Simulation summary

1. BiSb3Se4Te2 (Pm): PBE+D3(BJ) cell volume (Z = 1) 284.8 Å³
2. C6H12O6Re2S2 (P-1): rVV10 unit cell volume (28 atoms) 306.6 Å³, volume per atom 10.95 Å³
3. Ta4AuHgC2 (P-6m2): DFT-PBEsol volume of the conventional unit cell 118.6 Å³, number of formula units Z 1
4. Ga2Al5P4Bi3 (R3m): PET-OMAD-S (machine-learned potential) volume of the unit cell (hexagonal axes) 1035 Å³, number of formula units Z 3
5. B1 NaI: rSCAN unit-cell volume (8 atoms) 270.4 Å³
6. Sc2B (P-3m1): optPBE-vdW unit cell volume (Z = 1) 63.11 Å³
7. Cd2Al4S7 (Cmm2): r2SCAN+rVV10 unit cell volume 580.6 Å³, number of atoms in the cell 26, volume per atom 22.33 Å³
8. zinc-blende ZnS (F-43m): Stillinger-Weber (force field) unit cell volume (Z = 4) 158.0 Å³
9. Co5Pt (Cmmm): PET-OMat-S (machine-learned potential) unit cell volume (12 atoms) 141.0 Å³
10. AgLi7O4 (P2/m): DFT-PBEsol unit cell volume 148.6 Å³, number of atoms in the cell 12, volume per atom 12.39 Å³
11. Mg2ZrGeO6 (R3): SevenNet-0 (machine-learned potential) cell volume (hexagonal axes, Z = 3) 330.3 Å³
12. Ca5Ag4Au (P4/mmm): DFT-r2SCAN unit cell volume 247.0 Å³, number of atoms in the cell 10
13. CuAlTeSe (Cc): HSE06+D3 unit cell volume (16 atoms) 376.0 Å³
14. Au7Ag2In2 (C2/m): DFT-r2SCAN cell volume V 424.9 Å³, number of atoms in the cell 22
15. Rb2SrSe2O8 (R-3m): WC conventional cell volume (hexagonal axes) 630.8 Å³, number of atoms in the cell 39, volume per atom 16.17 Å³
16. MnP-type PtGe (Pnma): SevenNet-0 (machine-learned potential) volume of the conventional unit cell (Z = 4) 134.9 Å³, volume per atom 16.86 Å³
17. Li7VAs4 (C2/c): PET-OMat-S+D3(BJ) (machine-learned potential) unit-cell volume (Z = 4) 800.8 Å³
18. In5As3Se3 (Cm): DFT-HSE06 unit cell volume 651.2 Å³, number of formula units Z 2
19. Zn2NH (R-3m): DFT-PBEsol volume of the unit cell (hexagonal axes, Z = 3) 117.8 Å³
20. GeSeTe (Pmm2): DFT (LDA) unit cell volume 80.31 Å³, number of atoms in the cell 3, volume per atom 26.77 Å³
21. Gd12Al17Si3O45N3 (P1): DFT-r2SCAN unit cell volume (Z = 1) 884.0 Å³
22. Ca2SiO4 (P63mc): DFT-r2SCAN volume of the unit cell 193.4 Å³, number of atoms in the cell 14
23. PdSn (P63/mmc): rVV10 volume of the unit cell (4 atoms) 85.22 Å³
24. Ag4TeSe5 (I4/m): DFT-r2SCAN unit cell volume (20 atoms) 437.6 Å³